Simulation summary

Task: estimate the SevenNet-0 (machine-learned potential) result for cubic BaFeO3 (Pm-3m).
Answer: cell volume (5 atoms) 65.68 Å³ and volume per atom 13.14 Å³

Q: What does DFT (PBEsol) give for La$_5$As$_3$PSb (Cm, #8)?
A: The cell volume is 581.8 Å³ and the number of formula units Z is 2.

Q: What does DFT-LDA give for MoWC$_2$ (P$\bar{6}$m2, #187)?
A: The cell volume (4 atoms) is 40.45 Å³.

Task: estimate the DFT (PBE) result for In$_2$GaAlO$_6$ (Cm, #8).
Answer: cell volume (20 atoms) 244.0 Å³

Q: What does BLYP give for Nb$_4$NiSn (P4/mcc, #124)?
A: The cell volume is 226.0 Å³, the number of formula units Z is 2 and the volume per atom is 18.83 Å³.

Q: What does PET-OMAD-S (machine-learned potential) give for Ca$_2$NH (P$\bar{3}$m1, #164)?
A: The cell volume (Z = 1) is 62.85 Å³.

Q: What does r2SCAN+rVV10 give for NbCuSiSb (P4mm, #99)?
A: The cell volume (Z = 20) is 1316 Å³.

Q: What does DFT-LDA give for GeSiC (I4$_1$md, #109)?
A: The cell volume is 166.4 Å³ and the number of formula units Z is 4.

Task: estimate the EAM (force field) result for Ag$_2$Al (P2$_1$/m, #11) (remark: doubtful: it relaxed to a cell whose proportions differ from the given one's by over 8%).
Answer: cell volume (6 atoms) 101.2 Å³ and volume per atom 16.87 Å³

Q: What does r2SCAN meta-GGA give for BaCdBiBr (R$\bar{3}$m, #166)?
A: The cell volume (hexagonal axes, Z = 6) is 871.1 Å³ and the volume per atom is 36.30 Å³.

Task: estimate the HSE06 hybrid DFT result for CsPb$_2$BiF$_8$ (P$\bar{3}$m1, #164).
Answer: cell volume 234.4 Å³, number of formula units Z 1 and volume per atom 19.53 Å³

Task: estimate the r2SCAN meta-GGA result for Y$_2$O$_2$S (P6$_3$/mmc, #194).
Answer: cell volume 165.1 Å³ and number of atoms in the cell 10